Simulation summary

Task: estimate the r2SCAN+rVV10 result for Na2BaSnS4 (I-42m).
Answer: Sn–S nearest-neighbor distance 2.40 Å, Na–S nearest-neighbor distance 2.70 Å and Ba–S nearest-neighbor distance 3.32 Å

Task: estimate the r2SCAN+rVV10 result for thallium lead uranium telluride (Tl3Pb2UTe6) (C2/m).
Answer: ΔE to next VB (same spin) 0.02 eV

Task: estimate the r2SCAN+rVV10 result for Mg<sub>2</sub>Pt<sub>3</sub>In (Cmmm, orthorhombic).
Answer: elastic shear modulus 73 GPa and elastic modulus 191 GPa

Q: What does r²SCAN give for TaCo<sub>4</sub>Pd (F-43m, cubic)?
A: The DOS at the Fermi level is 1.08 per eV per atom.

Task: estimate the r2SCAN+U result for Pb<sub>2</sub>MnTiO<sub>6</sub> (I4mm, tetragonal).
Answer: volumetric mass density 8.64 g/cm³ and energy above the lowest-energy combination of other phases 63 meV/atom

Q: What does HSE give for a hydrogen interstitial in P<sub>2</sub>TeS<sub>6</sub> (R3, rhombohedral)?
A: The charge-state transition level (1+/1-) referenced to the VBM is 1.20 eV and the charge-state transition level (1+/1-) under the CBM is 0.79 eV.

Task: estimate the HSE06 on a learned potential's paths result for Mg migration by the vacancy mechanism in Cu2MgO3 (Pmmn) (charge: 2, path: the easiest).
Answer: migration energy barrier 1.46 eV

Q: What does HSEsol give for the (001) face of Mg<sub>4</sub>In<sub>4</sub>Sn (I4/mmm, tetragonal) (thickness t = 4.4 Å) (remark: doubtful: it includes the strain energy of another functional's geometry)?
A: The surface formation energy is 0.65 J/m2.

Q: What does HSE give for Na<sub>3</sub>InI<sub>2</sub>Cl<sub>4</sub> (P-1, triclinic)?
A: The volume per atom is 30.0 Å3/atom.

Task: estimate the r²SCAN result for CaLa<sub>3</sub>Ir<sub>8</sub> (R3m, rhombohedral).
Answer: σ<sub>abs</sub>/V for a small spherical nanoparticle in water at λ = 400–700 nm 14 μm²/μm³ and σ<sub>abs</sub>/V for a small spherical nanoparticle in water at λ = 700–1350 nm 2.5 μm²/μm³

Q: What does r2SCAN+U give for Sr2VO4 (Pna21)?
A: The magnetic moment per atom is 0.00 μB/atom.

Q: What does r2SCAN+rVV10 give for Sr<sub>2</sub>Ca<sub>2</sub>SbAsO (I4mm, tetragonal) (600 K)?
A: The ω at 50% κ<sub>ph</sub> accumulation (100 nm grains) is 63 cm-1 and the ω at 90% κ<sub>ph</sub> accumulation (100 nm grains) is 241 cm-1.

Task: estimate the r2SCAN+rVV10 result for Rb<sub>6</sub>AlSb<sub>3</sub> (P2<sub>1</sub>/m, monoclinic).
Answer: bulk modulus K 16 GPa

Q: What does r²SCAN give for HgB<sub>4</sub>O<sub>6</sub>F<sub>2</sub> (P-1, triclinic)?
A: The hole effective mass at 15° from [110] is 2.1 m_0, the effective mass of holes at 12° to the ab-plane normal is 15 m_0 and the hole effective mass at 16° from [1−10] is 24 m_0.

Task: estimate the r2SCAN with HSE06 band edges result for a nickel interstitial in polar orthorhombic zirconia (remark: further charges may be stable).
Answer: charge-state transition level (1+/0) referenced to the VBM 3.80 eV, donor ionization energy (1+/0) 1.70 eV, charge-state transition level (0/2-) referenced to the VBM 4.60 eV and charge-state transition level (0/2-) under the CBM 0.90 eV

Q: What does r²SCAN give for Fe<sub>5</sub>CuAl<sub>6</sub> (Cmmm, orthorhombic)?
A: The DOS at the Fermi level is 0.28 per eV per atom.

Task: estimate the r²SCAN result for Ca<sub>2</sub>BN<sub>2</sub>Cl (Pnma, orthorhombic) (300 K).
Answer: lattice thermal conductivity 3.9 W/(m K), κ<sub>L</sub> (isotopically pure) 4.0 W/(m K), lattice thermal conductivity including grain-boundary scattering (100 nm grains) 3.1 W/(m K), thermal diffusivity α (lattice only) 2.1 mm²/s, C<sub>V</sub>/V 1.87 MJ/(m³ K) and anharmonic phonon line width in % of frequency (heat-capacity-weighted average) 1.5

Q: What does r²SCAN give for Sr6PdPt2 (P-31m) (remark: metallic, and in good metals electrons carry most of the heat)?
A: The K/G is 2.24, the longitudinal sound velocity is 3.03 km/s, the transverse speed of sound is 1.60 km/s, the mean acoustic wave velocity is 1.79 km/s, the Debye temperature T<sub>D</sub> is 159 K and the lower limit of lattice thermal conductivity is 0.31 W/(m K).

Q: What does r2SCAN+rVV10 shifted to the HSE06 gap give for RbAgPS<sub>3</sub> (C2/m, monoclinic)?
A: The 589 nm refractive index along an indicatrix axis inclined at 12° to a is 2.28, the principal refractive index at 589 nm (axis inclined 37° to c) is 2.33 and the n<sub>b</sub>(589 nm) is 2.37.

Task: estimate the r2SCAN+U result for BaEr2CuO5 (Pnma).
Answer: mean atoms-in-molecules (AIM) charge on Ba 1.54 e, mean atoms-in-molecules (AIM) charge on Er 2.15 e, mean atoms-in-molecules (AIM) charge on Cu 1.07 e and mean atoms-in-molecules (AIM) charge on O -1.38 e

Q: What does r2SCAN with HSE06 band edges give for a Na/3C-SiC(001) Schottky contact (remark: this method failed its lab check)?
A: The electron barrier height is 0.82 eV and the hole barrier height is 1.40 eV.

Q: What does r²SCAN give for ZnBeSe<sub>2</sub> (Pmn2<sub>1</sub>, orthorhombic)?
A: The elastic constant C<sub>11</sub> is 124 GPa, the elastic constant C<sub>12</sub> is 50.1 GPa, the elastic constant C<sub>13</sub> is 32.5 GPa, the elastic constant C<sub>22</sub> is 134 GPa, the elastic constant C<sub>23</sub> is 36.2 GPa and the elastic constant C<sub>33</sub> is 145 GPa.

Q: What does r²SCAN give for BaCaAg<sub>2</sub>As<sub>2</sub> (P-3m1, trigonal)?
A: The formation energy per atom is -0.91 eV per atom.

Q: What does optB88-vdW give for HfZrCuAgSn4 (Pmm2) (1 + 1 superlattice)?
A: The electronic density of states near the Fermi level (within about 0.4 eV) is 0.439 states/eV per atom.

Task: estimate the r²SCAN result for Nb<sub>2</sub>BN (Cmcm, orthorhombic).
Answer: elastic shear modulus 188 GPa and elastic modulus 467 GPa

Q: What does r²SCAN give for YAuGeS<sub>3</sub> (Cmcm, orthorhombic)?
A: The hole effective mass along the b axis is 0.35 m_0, the effective hole mass parallel to a is 0.51 m_0 and the c-axis hole mass m<sub>h</sub>,c is 1.9 m_0.

Task: estimate the r2SCAN+rVV10 result for VSnAs<sub>2</sub> (P2<sub>1</sub>/m, monoclinic).
Answer: volumetric mass density 6.57 g/cm³, energy above the lowest-energy combination of other phases 53 meV/atom, cohesive energy E<sub>c</sub> 3.96 eV per atom and electronic DOS g(E<sub>F</sub>) 0.38 per eV per atom

Task: estimate the r2SCAN+U result for a neutral missing zinc atom in Ca<sub>3</sub>ZnCoO<sub>6</sub> (C2/c, monoclinic) (at the Zn-rich extreme).
Answer: variation of the total magnetic moment 0.0 μ_B

In experiments on GaN (P63mc) at ambient pressure, the band gap is 3.4 eV (bulk).
Task: estimate the CAM-B3LYP result for GaN (R3m) (at 7.5 GPa).
Answer: calculated electronic band gap 6.45 eV

Q: What does r²SCAN give for Zr<sub>4</sub>TaNbN<sub>6</sub> (R3m, rhombohedral)?
A: The magnetic moment per atom is 0.00 μB/atom.

In experiments on the interface of Si with Si0.75Ge0.25, the conduction band offset is 20 meV (Si0.75Ge0.25's edge is the higher, film, SiGe compressively strained on unstrained Si, type II, heavily doped, uncertainty at least 60 meV, X-ray photoelectron spectroscopy). In experiments on the interface of Si0.75Ge0.25 with Si, the valence band offset is 0.13 eV (Si0.75Ge0.25's edge is the higher).
Q: What does HSE06 with spin–orbit coupling give for Si<sub>0.75</sub>Ge<sub>0.25</sub>/Si, (001) orientation, at the in-plane lattice constant of Si<sub>0.5</sub>Ge<sub>0.5</sub>?
A: The E<sub>c</sub>(second layer) - E<sub>c</sub>(first layer) is -0.199 eV, the E<sub>v</sub>(first layer) - E<sub>v</sub>(second layer) is 0.122 eV, the calculated E<sub>g</sub>(first layer) is 0.869 eV and the calculated E<sub>g</sub>(second layer) is 0.793 eV.

Task: estimate the r2SCAN+rVV10 result for KNaTl<sub>2</sub>Br<sub>8</sub> (I-4, tetragonal).
Answer: Na NQCC (absolute value) 0.531 MHz and position of the highest-frequency peak in the sodium NQR spectrum 0.265 MHz